DFT results

| Formula | Symmetry | Theory | Energy above the hull (EAH) [meV per atom] | Crystal binding energy relative to isolated atoms [eV per atom] | N(E_F) [per eV per atom] | Unenhanced Sommerfeld coefficient γ [mJ/(mol K²)] | Density [g cm⁻³] | Energy of formation including the spin-orbit interaction [eV per atom] |
|---|---|---|---|---|---|---|---|---|
| intermetallic Zr2AuZn | P4/mmm | r2SCAN meta-GGA | 67 | 4.46 | 0.88 | 8.28 | 9.74 | -0.410 |